Calculated properties

When holes in AlInCu2SeS3 [P1] is calculated with HSE06 + spin-orbit coupling, the S (300 K, doping 1e+18 cm⁻³) is 558 uV/K, the S (300 K, doping 1e+19 cm⁻³) is 364 uV/K, the S (300 K, doping 1e+20 cm⁻³) is 198 uV/K and the S (300 K, doping 1e+21 cm⁻³) is 87 uV/K.
When electrons in Ca3Ge2As4 [P21/c] is calculated with HSE06, the S (300 K, doping 1e+18 cm⁻³) is -535 uV/K, the S (300 K, doping 1e+19 cm⁻³) is -338 uV/K, the S (300 K, doping 1e+20 cm⁻³) is -158 uV/K and the S (300 K, doping 1e+21 cm⁻³) is -31 uV/K.
When holes in BaGe [Cmcm] is calculated with r2SCAN + spin-orbit coupling (remark: The undoped crystal's own electrons and holes change the coefficient by 10 μV/K or more up to 10²⁰ per cm³ at 300 K, up to 10²¹ at 600 K and up to 10²¹ at 900 K, and the second set's often at heavier doping and lower temperature too. Those values, of which some even have their sign reversed, hang on the overlap, and on giving electrons and holes the same relaxation time. r2SCAN can close a real gap. HSE06 gives these bands no gap), the S (300 K, doping 1e+18 cm⁻³) is -9 uV/K, the S (300 K, doping 1e+19 cm⁻³) is -8 uV/K, the S (300 K, doping 1e+20 cm⁻³) is -6 uV/K and the S (300 K, doping 1e+21 cm⁻³) is 8 uV/K.
We ran HSE06 + spin-orbit coupling on electrons in distrontium stannate [P42/ncm] and found that its S (300 K, doping 1e+18 cm⁻³) is -372 uV/K, its S (300 K, doping 1e+19 cm⁻³) is -184 uV/K and its S (300 K, doping 1e+20 cm⁻³) is -55 uV/K.